Simulation summary

| compound | space group | case | method | result | expt. |
|---|---|---|---|---|---|
| indium sulphide | R3m, rhombohedral | - | optB86b-vdW | density 4.50 g/cm³; energy above competing phases 15 meV/atom | In2S3 (I41/amd): density = 4.63 g/cm³ |
| Ca6O2PbSn | Fm-3m, cubic | - | PBE | bulk modulus 53 GPa | - |
| CaO·H2O | Pnma, orthorhombic | - | PBE | cohesive energy 4.29 eV/atom | Ca(OH)2 (P-3m1): cohesive energy = 2097.9 kJ/mol (298 K, enthalpy of atomisation at 298.15 K) |
| 1T-hafnium disulphide | P-3m1, trigonal | 2D slab, 5-layer-thick film | LDA | cleavage energy 0.20 J/m2 | - |
| manganese diboride | P6/mmm, hexagonal | neutral O interstitial defect (O(i)), supercell size: 24 atoms | PBEsol | largest shift of a host atom 0.570 Å | - |
| titanium mononitride | - | biaxial ε∥ = +0.5%, (110) plane | PBE | computed band gap 0.00 eV | unstrained TiN (rock-salt (B1), Fm-3m): band gap = 0 eV (a metal, no gap) |
| RbLu2AuO4 | P-3m1 | - | HSE06 | formation energy -2.51 eV/atom | - |
| PaRbS3 | Pm-3m, cubic | - | HSE06 | net magnetic moment 0.00 μB/atom | - |